As2Se3 (space group P2_1/c, #14) by PBE+D3 -> unit-cell volume 528.7 Å³, number of atoms in the cell 20